Q: What does HSE06@PBE give for ordered Hf0.5Zr0.5O2 (space group I-4m2, No. 119)?
A: The theoretical bandgap is 6.0 eV.